First-principles data

According to r2SCAN+rVV10, defect chalcopyrite HgGa2Se4 (600 K) has a wavenumber below which vibrational modes carry 50% of the heat current of 23 cm^-1 and a wavenumber below which vibrational modes carry 90% of the heat current of 71 cm^-1.

At the r²SCAN level, rhombohedral CuHPO4 (R-3, rhombohedral) (300 K) shows a wavenumber below which vibrational modes carry 50% of the heat current of 42 cm^-1 and a wavenumber below which vibrational modes carry 90% of the heat current of 109 cm^-1.